{"compound": "Pt-Ni compound PtNi", "space_group": "Pmmn, No. 59", "system": "-1% [001] uniaxial strain", "method": "PBEsol+DMFT", "Sommerfeld coefficient [mJ/(mol K²)]": 18.306, "experiment": "unstrained Pt0.5Ni0.5 (alloy, disordered fcc, Fm-3m): Sommerfeld coefficient 12.81 mJ/(mol K²) (polycrystal, disordered, low-temperature specific heat)"}
{"compound": "titanium zirconium tantalum selenide TiZrTaSe₆", "space_group": "P3m1, No. 156", "system": "-1.5% biaxial strain parallel to (0001)", "method": "PBEsol+DMFT", "Sommerfeld coefficient [mJ/(mol K²)]": 7.542}